Computed values

* Ni2Sn2Sb (P21/m): r2SCAN states at Fermi level with spin-orbit coupling 0.40 per eV per atom
* monoclinic Sc2IBr3 (C2/m): HSE06 calculated least direct gap 0.64 eV, calculated band gap with spin-orbit coupling 0.64 eV
* amorphous B0.6Sc0.4O1.5/GaN heterojunction: r2SCAN with hybrid band edges (remark: a learned potential made the glass) hole barrier 1.434 eV
* orthorhombic Pt2Ca2Ge (Fdd2): r2SCAN permittivity at 633 nm (ε1) -2.0, permittivity at 633 nm (ε2) 13
* monoclinic InSrF5 (C2/c): r2SCAN calculated least direct gap 5.99 eV
* hexagonal VZrHf2N4 (P-6m2): PBEsol bulk modulus 278 GPa
* tetragonal SnZn2SiN4 (I-4): r2SCAN (remark: signs depend on the cell's orientation) ions' part of the Pockels coefficient (r51) 0.11 pm/V, ions' part of the Pockels coefficient (r13) -0.01 pm/V, ions' part of the Pockels coefficient (r41) -0.28 pm/V, ions' part of the Pockels coefficient (r63) -0.34 pm/V
* monoclinic HfPuRb2Te4 (P2/m): r2SCAN+rVV10 electrons per atom (filled shells, Rb 4p) 6.0, band centre from the Fermi level (filled shells, Rb 4p) -12.73 eV, electrons per atom (filled shells, Pu 6d) 2.0, electrons per atom (filled shells, Pu 5f) 5.6, band centre from the Fermi level (filled shells, Pu 5f) -0.86 eV, electrons per atom (filled shells, Hf 5d) 2.7
* orthorhombic CdMg2TeSe2 (Cmc21): r2SCAN (remark: signs depend on the cell's orientation) second-harmonic coefficient (d33) 11.9 pm/V, second-harmonic coefficient (d31) -5.64 pm/V, second-harmonic coefficient (d32) -5.59 pm/V
* Sc4BiSbN (Cmcm), 121Sb Mössbauer spectrum: r2SCAN isomer shift against InSb (Sb) 1.88 mm/s, quadrupole coupling (Sb) 1.27 mm/s, field gradient Vzz (Sb) -2.91 ×10²¹ V/m², field gradient's asymmetry (Sb) 0.14
* 2H-AgInO2 (P63/mmc): HSE06+SOC undoped Seebeck coefficient (900 K) -558 μV/K
* trigonal Ga6CuPd2 (P-3m1): r2SCAN bulk modulus 105 GPa
* tetragonal NbTaAg6S8 (P-4m2), evaluated at temperature T = 300 K: r2SCAN+rVV10 lattice thermal conductivity 1.5 W/(m K), isotopically pure lattice thermal conductivity 1.5 W/(m K), lattice thermal conductivity in 100 nm grains 1.0 W/(m K), lattice thermal diffusivity 1.1 mm²/s, isochoric heat capacity 1.40 MJ/(m³ K), heat capacity weighted anharmonic linewidth percent of frequency 4.4
* BaRhSn2 (Cmcm): r2SCAN interband ε2 (3 eV) 11, interband ε2 (5 eV) 6.8
* SrPdGa2Ge (Cmcm): r2SCAN states at the Fermi level 0.29 per eV per atom
* interface of In0.6875Ga0.3125As with In0.5625Ga0.4375P0.5625Sb0.4375 (substrate: In0.6875Ga0.3125As(001)): HSE06+SOC electron barrier from the first layer into the second 0.568 eV, hole barrier from the first layer into the second -0.215 eV, calculated first layer's gap 0.457 eV, calculated second layer's gap 0.810 eV
* C4H17MnN3O10S (P-1): r2SCAN+U+rVV10 electron mass (along b) 10 m_e
* Zr5Ru6Zn (Immm), 99Ru Mössbauer spectrum: r2SCAN mean isomer shift against Ru metal -0.16 mm/s
* orthorhombic MgCaBaSbP (Cmc21), Li replacing Ca, at the chemical potential limit most favorable to the defect: r2SCAN+rVV10 with HSE06 band edges (remark: further charges may be stable) formation energy with Fermi level at valence band top (charge 0) 1.88 eV, formation energy with Fermi level at valence band top (charge -1) 1.97 eV
* monoclinic TiHfCa2O6 (P21/c), valence-band holes: r2SCAN+SOC Seebeck coefficient at 300 K (doping 1e+18 per cm³) 624 μV/K, Seebeck coefficient at 300 K (doping 1e+19 per cm³) 428 μV/K, Seebeck coefficient at 300 K (doping 1e+20 per cm³) 247 μV/K, Seebeck coefficient at 300 K (doping 1e+21 per cm³) 128 μV/K
* triclinic SnZnCu2SeS3 (P1), F replacing Se, at the chemical potential limit most favorable to the defect: r2SCAN with HSE06 band edges (remark: further charges may be stable) formation energy with Fermi level in mid gap 1.20 eV
* Ga3Sn (Fm-3m): r2SCAN electrons per atom (filled shells, Ga 4s) 1.4, band centre from the Fermi level (filled shells, Ga 4s) -5.02 eV, electrons per atom (filled shells, Ga 4p) 1.7, band centre from the Fermi level (filled shells, Ga 4p) -4.26 eV, electrons per atom (filled shells, Sn 5s) 1.4, band centre from the Fermi level (filled shells, Sn 5s) -6.54 eV
* orthorhombic Zn2Mg3Ag (Amm2): r2SCAN volume 17.6 Å³/atom
* monoclinic Ti4FeS8 (C2/m), XPS S 2p signal, reference: 2H-TaS2, in space group 194: r2SCAN binding energy from the Fermi level 161.30 eV, binding energy shift 0.49 eV, initial state part of the shift 0.55 eV, screening part of the shift -0.06 eV
* monoclinic Rb2SiS3 (C2/m): HSE06 lattice thermal conductivity along a at 300 K by the Boltzmann equation in HSE06 0.52 W/(m K), lattice thermal conductivity along b at 300 K by the Boltzmann equation in HSE06 0.53 W/(m K), lattice thermal conductivity along c at 300 K by the Boltzmann equation in HSE06 0.43 W/(m K), free path beyond which half of the heat is carried at 300 K by the Boltzmann equation in HSE06 6.4 nm, mean lattice thermal conductivity with one isotope of each element at 300 K by the Boltzmann equation in HSE06 0.50 W/(m K), share of the heat-carrying phonons' scattering that is by four-phonon collisions at 300 K by the Boltzmann equation in HSE06 27.5 %
* rhombohedral Sn4PbS5 (R-3m): PBEsol lowest optical phonon at the zone centre (negative if imaginary) 34.12 cm⁻¹
* rhombohedral ZnGaInO4 (R3m): PET-OMAD-S+D3(BJ) (machine-learned potential) volume 11.5 Å³/atom
* Nb5N6 (10-12) [P63/mcm]/SiO2 (100) [P41212] interface: r2SCAN+rVV10 shortest distance across 1.68 Å
* zinc-blende GeSi: r2SCAN strongest Raman line 416 cm-1, strongest Raman line percent of area 100, strongest Raman line efficiency 11000 ×10⁻⁹ per cm per sr, total Raman efficiency 11000 ×10⁻⁹ per cm per sr, mean electronic permittivity 12.95
* tetragonal Ru5Ta4Ge (P4/mmm): r2SCAN colour CIELAB (L*) 77, colour CIELAB (a*) 0.00, colour CIELAB (b*) -4, colour CIELAB (C*) 4
* monoclinic BeKCl3 (C2/m): r2SCAN+rVV10 distance to the next valence band 0.00 eV
* monoclinic Ru6Nb5Sc (P2/m): r2SCAN absorption of a small sphere in water (400 to 700 nm) 7.9 μm²/μm³, absorption of a small sphere in water (700 to 1350 nm) 4.0 μm²/μm³